Mg2HfFe9 intermetallic [R-3m, #166]
functional: r²SCAN
mean Bader basin volume V_Bader of Mg: 5.8 Å³
mean Bader basin volume V_Bader of Hf: 15.0 Å³
mean Bader basin volume V_Bader of Fe: 15.7 Å³

scheelite-type AgTcO4 [I41/a, #88], (112) surface plane, terminated by O over O, O and O, from the bulk band edges
functional: r²SCAN
surface electron affinity (EA): 5.6 eV

Cd2 S4 Te1 Zn3 [R3m, #160]
functional: HSE06
calculated minimum direct energy gap: 0.471 eV

AuCH5SBr3 [P1]
functional: r2SCAN+rVV10
electronic density of states at the Fermi level N(E_F): 0.045 per eV per atom

Br5 Cl1 K6 [C2/m, #12]
functional: r2SCAN+rVV10
average Bader charge of K: 0.84 e
average Bader charge of Br: -0.84 e
average Bader charge of Cl: -0.86 e

Sc6CoAg2 intermetallic [Amm2, #38]
functional: r²SCAN
Co atomic magnetic moment μ(Co): -0.51 μ_B

HfTiV4Mo2N4 [Pmn21], 2 + 2 superlattice
functional: PBEsol
E_form: -0.9 eV/atom

Al5 As6 In2 Sb1 [R3m, #160], uniaxially strained by +1.5% along [1-100]
functional: vdW-DF3-opt1
elastic strain energy: 1.311 meV/atom
stress along the uniaxial loading direction (positive for tension): 1.216 GPa

palladium gold oxide (PdAuO2) [C2/m, #12]
functional: r²SCAN
B_0: 125 GPa

IrGe [Pnma]
functional: r²SCAN
plasma energy ħω_p: 5.1 eV
rms Fermi velocity: 0.55 ×10⁶ m/s
ω_log: 9.7 meV
coupling-weighted RMS phonon energy: 14 meV
λ⟨ω²⟩: 160 meV²
median phonon energy weighted by α²F(ω)/ω: 8.9 meV

Ta3Mo [Cmmm]
functional: r²SCAN
electronic density of states at the Fermi level N(E_F): 0.96 per eV per atom

hexagonal NiAs(10-10) on top of brownmillerite-type Ca2Al2O5(010)
functional: r2SCAN+rVV10
remark: this method failed a lab check: work of separation
interfacial work of separation: 0.83 J m⁻²

La3Ni3In8 intermetallic [C2/m, #12]
functional: r²SCAN
average volume per atom: 23 Å³ per atom

rubidium mercury sulfide (Rb2HgS2) [Pbcm, #57]
functional: r²SCAN
fixed-lattice el-ph contribution to dE_g/dT at 300 K: -1.44 meV/K
band gap ZPR at fixed lattice parameters: -242 meV
electron-phonon renormalization of the band gap at 300 K (fixed lattice): -580 meV

TaC(100)/ML ZrSe3 junction
functional: r2SCAN+rVV10
remark: the sheet didn't stay whole
unrelaxed W_sep: 1.40 J m⁻²
interface distance d: 2.88 Å
contact work function: 3.63 eV
change in vacuum level upon adsorption of the 2D material: 1.35 eV

strontium gallium phosphide (SrGa2P2) [P2/m, #10]
functional: r2SCAN with spin–orbit coupling
VB spin splitting: 0.00 meV
α (VB spin splitting): 0.00 eV Å
magnitude of the conduction-band spin splitting: 0.00 meV
SOC-induced spin-splitting parameter α (conduction band): 0.00 eV Å

V2Rh3Pt4 [C2/m]
functional: r2SCAN with spin–orbit coupling
V orbital magnetic moment (spin quantization axis along b): 0.016 μ_B

Cd2 S1 Te1 [P-4m2, #115], negative charge carriers (e⁻)
functional: r2SCAN with spin–orbit coupling
peak thermoelectric power factor per relaxation time at 300 K: 1.3 ×10¹⁰ W/(m K² s)
peak thermoelectric power factor per relaxation time at 600 K: 3.6 ×10¹⁰ W/(m K² s)
peak thermoelectric power factor per relaxation time at 900 K: 6.6 ×10¹⁰ W/(m K² s)

Ca2Ga2Sn [Cmmm]
functional: r²SCAN
optical reflectivity R at 450 nm: 57 %
optical reflectivity R at 550 nm: 57 %
optical reflectivity R at 633 nm: 60 %
optical reflectivity R at 650 nm: 61 %

gallium aluminum nitride (GaAlN2) [R3m, #160]
functional: PET-OMat-S (machine-learned potential)
direction-averaged lattice contribution to the thermal conductivity at 300 K: 130.1 W m⁻¹ K⁻¹
lattice thermal conductivity perpendicular to the c axis at 300 K: 145.1 W m⁻¹ K⁻¹
lattice contribution to the c-axis thermal conductivity at 300 K: 100.2 W m⁻¹ K⁻¹
directionally averaged lattice thermal conductivity at 300 K without isotope scattering: 139.5 W m⁻¹ K⁻¹

NaSc2F7 [Cmmm]
functional: r²SCAN
effective mass of holes in the a direction: 1.8 m0
b-axis hole effective mass: 26 m0

calcium lanthanum silver fluoride (Ca2LaAgF8) [I4/mmm, #139]
functional: r²SCAN
highest lattice vibrational frequency: 443 cm-1
frequency of the highest longitudinal optical (LO) mode at the Γ point: 442 cm-1
mean phonon frequency: 224 cm-1
T_D derived from the average phonon frequency: 430 K
widest gap in the phonon density of states: 0 cm-1
zero-point energy correction: 41.7 meV/atom

C2 N2 Ta1 Ti3 [R-3m, #166]
functional: r²SCAN
mean Bader basin volume V_Bader of Ti: 7.8 Å³
mean Bader basin volume V_Bader of Ta: 10.4 Å³
mean Bader basin volume V_Bader of C: 11.7 Å³
mean Bader basin volume V_Bader of N: 11.7 Å³

C26H30Co2N16O6 [P-1, #2]
functional: r2SCAN+rVV10
total magnetic moment per atom: 0.0 μB/atom